compound  space group  system  theory  remark  result
UPuO4  R-3m  -  r2SCAN+U  -  sizes of spin moments (with spin-orbit coupling, U) 1.50 μB; sizes of spin moments (with spin-orbit coupling, Pu) 3.62 μB; net spin moment (with spin-orbit coupling) 5.73 μB per formula unit
Ba6RhS2Br3  C2/m  -  r2SCAN+rVV10  -  energy of formation -1.83 eV/atom
CaF2  Fm-3m  Na_{Ca}–O_{F} pair  DFT-HSE06  the host may rearrange around Na_Ca–O_F(+1); the host may rearrange around O_F(+1)  binding energy (positive if they attract) (Na_Ca(0) + O_F(+1) → Na_Ca–O_F(+1)) 1.50 eV
LuRhH6  R-3m  -  DFT-r2SCAN  -  mean electron mass 0.50 m_e
Y5AuIn4  P4/mmm  -  DFT-r2SCAN  -  states at the Fermi level 0.60 per eV per atom
Cu2HgGeS2Te2  Fmm2  +0.8% biaxial strain in the (010) plane  r2SCAN+SOC  -  density of states within about 0.2 eV of the Fermi level 0.066 states/eV per atom; energy relative to the unstrained cell 1.061 meV/atom; mean in-plane stress, positive in tension 0.862 GPa
Ti3O3N2  Cm  -  DFT-r2SCAN  -  elastic constant (C11) 328 GPa; elastic constant (C12) 160 GPa; elastic constant (C13) 80.2 GPa; elastic constant (C22) 363 GPa; elastic constant (C23) 152 GPa; elastic constant (C33) 329 GPa
Cd5HgSe4Te2  P3m1  -  DFT-HSE06  -  volume 31.1 Å³/atom
HP-KB3O5  C2/c  at 600 K  DFT-r2SCAN  -  frequency below which heat is carried (50%) 210 cm-1; frequency below which heat is carried (90%) 793 cm-1
Y3AsSe6  Cmc21  -  r2SCAN+rVV10  -  elastic constant (C11) 111 GPa; elastic constant (C12) 35.1 GPa; elastic constant (C13) 24.2 GPa; elastic constant (C22) 99.5 GPa; elastic constant (C23) 36.1 GPa; elastic constant (C33) 83.2 GPa
FrTl2In  P21/m  -  DFT-r2SCAN  -  resistivity times mean free path along worst axis 173 ×10⁻¹⁶ Ω m²
Ir2In3  I4/mmm  -  DFT-r2SCAN  -  volume 18.5 Å³/atom
chalcopyrite MgGeAs2  -  H_{i}, in the growth environment that most promotes this defect  r2SCAN with HSE06 band edges  -  formation energy with Fermi level in mid gap 1.62 eV
MgHfN2  R-3m  for T = 600 K  DFT-r2SCAN  -  frequency below which heat is carried (50%) 102 cm-1; frequency below which heat is carried (90%) 276 cm-1
Rb3EuSb2O6  P-3m1  -  DFT-r2SCAN  -  sizes of spin moments (with spin-orbit coupling, Eu) 5.96 μB; net spin moment (with spin-orbit coupling) 5.98 μB per formula unit
TmCrO4  I4122  -  r2SCAN+U  -  mean spins with what they induce (Cr) 1 μB
Ag3SnCl8  C222  -  r2SCAN+rVV10  -  net spin moment (with spin-orbit coupling) 0.34 μB per formula unit
FeIr2  Cmcm  -  DFT-r2SCAN  -  field gradient Vzz (Fe) 0.79 ×10²¹ V/m²
NiBi2/c-BN(001) interface  -  -  r2SCAN with HSE06 band edges  this method failed its lab check  electron barrier 2.64 eV; hole barrier 3.14 eV
ScAu2Zn4  P42/mnm  -  DFT-r2SCAN  -  mean Bader charge (Sc) 1.66 e; mean Bader charge (Au) -1.31 e; mean Bader charge (Zn) 0.24 e
MnInAlF6  P312  -  DFT-HSE06  -  sizes of the largest moments within atomic spheres (Mn) 4.29 μB
SrCr6S8  R-3  -  DFT-r2SCAN  -  shear modulus 33.0 GPa; Young's modulus 83.0 GPa; Poisson ratio 0.26; density 3.85 g/cm³; hydrostatic bulk modulus 54.9 GPa; universal anisotropy index 0.51
Sr2Rh3Pt  R-3m  -  DFT-r2SCAN  -  width of hyperbolic range 0.00 eV; mean interband ε2 from 800 to 2500 nm 48
Ce3Pb4Sn3  Cmmm  -  DFT-r2SCAN  -  computed band gap with spin-orbit coupling 0.00 eV